Q: What does r²SCAN+rVV10 give for PbFCl-type LaSeF [P4/nmm, #129]?
A: The unit cell volume (Z = 2) is 122.2 Å³.

Task: estimate the HSE06 result for ZrTiZn$_{10}$ [C2/m, #12].
Answer: conventional cell volume 374.3 Å³ and number of formula units Z 2

Q: What does r²SCAN give for ordered Ge$_{0.4}$Si$_{0.6}$ [R$\bar{3}$m, #166]?
A: The volume of the unit cell (hexagonal axes) is 634.0 Å³ and the number of atoms in the cell is 30.

Q: What does r²SCAN give for Zr3MnSi2 [Pnma]?
A: The cell volume (24 atoms) is 432.0 Å³.

Q: What does r²SCAN+rVV10 give for NbWO$_3$Cl$_4$ [Cm, #8]?
A: The cell volume V (Z = 2) is 385.7 Å³.

Q: What does PBEsol give for Y3In3Se5S [Cm]?
A: The volume of the unit cell is 646.1 Å³ and the number of formula units Z is 2.

Q: What does PET-OMat-S (machine-learned potential) give for GeSi$_3$ [C2/m, #12]?
A: The volume of the unit cell is 338.1 Å³ and the number of formula units Z is 4.

Q: What does r²SCAN+U give for BiMg$_{30}$FeO$_{32}$ [P4/mmm, #123]?
A: The unit cell volume (Z = 1) is 617.6 Å³.

Q: What does r²SCAN+rVV10 give for EuOBr [P4/nmm, #129]?
A: The cell volume (Z = 2) is 122.7 Å³.

Task: estimate the r²SCAN+rVV10 result for CsIO2F2 [Cmcm].
Answer: cell volume V 564.5 Å³ and number of atoms in the cell 24

Task: estimate the r²SCAN result for AgO [P4/mbm, #127].
Answer: unit cell volume 109.7 Å³, number of formula units Z 4 and volume per atom 13.71 Å³

Q: What does r²SCAN give for Sc$_2$GaAl$_3$ [Pmm2, #25]?
A: The volume of the conventional unit cell is 107.8 Å³ and the number of formula units Z is 1.

Q: What does PET-OMat-S (machine-learned potential) give for B2 TiRu?
A: The cell volume is 29.24 Å³ and the number of formula units Z is 1.

Q: What does PBEsol give for Y$_2$MgGe$_2$ [P4/mbm, #127]?
A: The volume of the unit cell is 217.5 Å³ and the number of atoms in the cell is 10.

Q: What does PBEsol give for CuAl$_7$ [Pmmm, #47]?
A: The conventional cell volume (Z = 1) is 123.8 Å³.

Q: What does revTPSS give for Sc5Si3 [P63/mcm]?
A: The cell volume (16 atoms) is 308.8 Å³.

Q: What does r²SCAN+rVV10 give for K$_2$Ce$_2$MgSe$_6$ [C2/m, #12]?
A: The volume of the conventional unit cell (22 atoms) is 677.4 Å³.

Task: estimate the r²SCAN+rVV10 result for KPb$_2$NpBr$_8$ [P2/m, #10].
Answer: volume of the conventional unit cell 439.9 Å³ and number of formula units Z 1

Q: What does PBE give for MgGeSi [R3m]?
A: The unit cell volume (hexagonal axes) is 183.4 Å³, the number of formula units Z is 3 and the volume per atom is 20.38 Å³.

Q: What does r²SCAN give for V$_4$CoNi$_3$Cu$_4$ [P2/m, #10]?
A: The cell volume is 277.7 Å³ and the number of formula units Z is 2.

Q: What does MACE-MPA-0 (machine-learned potential) give for In$_6$WO$_{12}$ [R$\bar{3}$, #148]?
A: The unit cell volume (hexagonal axes) is 733.9 Å³ and the number of atoms in the cell is 57.

Q: What does HSE06 give for Li$_3$BiO$_4$ [P2/c, #13]?
A: The unit-cell volume is 162.7 Å³ and the number of atoms in the cell is 16.

Task: estimate the r²SCAN result for Pb$_4$CdS$_5$ [R$\bar{3}$m, #166].
Answer: unit cell volume (hexagonal axes) 758.4 Å³ and number of formula units Z 3

Q: What does r²SCAN give for Ba$_2$SrZr$_3$O$_9$ [P6$_3$/m, #176]?
A: The unit cell volume is 454.8 Å³ and the number of atoms in the cell is 30.

Task: estimate the PET-OMat-S (machine-learned potential) result for Au2Cu3InSn6 [R-3].
Answer: cell volume V (hexagonal axes) 804.8 Å³ and number of atoms in the cell 36

Q: What does PBEsol give for Ba$_2$CeTiO$_6$ [Fm$\bar{3}$m, #225]?
A: The unit cell volume is 585.2 Å³ and the number of formula units Z is 4.

Q: What does PBEsol give for NiRuAl$_2$ [P4/mmm, #123]?
A: The unit cell volume is 50.14 Å³ and the number of atoms in the cell is 4.

Q: What does r²SCAN give for LiCuZn$_2$ [P4/mmm, #123]?
A: The volume of the conventional unit cell (4 atoms) is 52.20 Å³.

Q: What does PBE give for Ba$_2$Bi$_3$ [Immm, #71]?
A: The unit cell volume (Z = 2) is 397.4 Å³.

Task: estimate the PET-MAD-S 1.6 (machine-learned potential) result for Y$_3$Cd$_2$Al$_7$ [R$\bar{3}$m, #166].
Answer: unit cell volume (hexagonal axes) 730.9 Å³ and number of formula units Z 3

Task: estimate the HSE06 result for Gd$_3$YO$_6$ [R$\bar{3}$, #148].
Answer: unit cell volume (hexagonal axes, 60 atoms) 933.6 Å³ and volume per atom 15.56 Å³

Task: estimate the r²SCAN result for Co$_4$Ni$_2$AlIn$_5$ [I4/mmm, #139].
Answer: unit cell volume 343.2 Å³, number of formula units Z 2 and volume per atom 14.30 Å³